Calculated properties

Crystal  Space group  Functional  Result
MgPH  C2  r2SCAN  effective hole mass parallel to b 0.48 m0; hole effective mass along [100] 0.68 m0
Ti3B4  Immm  r2SCAN  axial thermal expansivity (1/a)(da/dT) at 300 K 4.9 ×10⁻⁶ K⁻¹; coefficient of linear thermal expansion (CLTE) parallel to b at 300 K 6.4 ×10⁻⁶ K⁻¹; c-axis CTE at 300 K 5.3 ×10⁻⁶ K⁻¹
SrAu$_6$Zn$_6$  Immm  r2SCAN  electronic density of states N(E$_F$) with SO coupling 0.27 per eV per atom
Sc2PtAl8  P4/mmm  r2SCAN  Pt–Al nearest-neighbor distance 2.52 Å; shortest Al–Al bond length 2.83 Å; Sc–Al nearest-neighbor distance 2.89 Å